DFT results

| Formula | Space group | Theory | Constant-volume heat capacity at 50 K [J/(mol K)] | Constant-volume heat capacity at 100 K [J/(mol K)] | Constant-volume heat capacity at 200 K [J/(mol K)] | Constant-volume heat capacity at 298 K [J/(mol K)] | Constant-volume heat capacity at 600 K [J/(mol K)] | Constant-volume heat capacity at 1000 K [J/(mol K)] |
|---|---|---|---|---|---|---|---|---|
| MnCN₂ (manganese(II) carbodiimide) | R3̄m, #166 | DFT-r2SCAN | 9.2 | 30.8 | 56.4 | 68.4 | 84.0 | 92.0 |
| chalcopyrite zinc tin nitride (ZnSnN2) | - | DFT-r2SCAN | 14.0 | 34.4 | 60.0 | 75.6 | 92.4 | 96.8 |
| Ag6CrF12 | R-3 | DFT-r2SCAN | 148 | 272 | 388 | 428 | 462 | 469 |
| warwickite MgGaO₄B | - | DFT-r2SCAN | 7.7 | 35.0 | 84.0 | 113.4 | 150.5 | 164.5 |
| NbCaF₆ | P1̄, #2 | DFT-r2SCAN | 51.2 | 102.4 | 152.8 | 172.8 | 192.0 | 196.8 |
| Ta₃SnS₆ | P6₃/mcm, #193 | DFT-r2SCAN | 54 | 116 | 193 | 220 | 242 | 247 |
| ZrCu₂Sr₂S₅ | C2/m, #12 | DFT-r2SCAN | 72 | 150 | 213 | 232 | 245 | 248 |
| AlZnLa₃S₇ | P6₃, #173 | DFT-r2SCAN | 77 | 167 | 246 | 272 | 292 | 296 |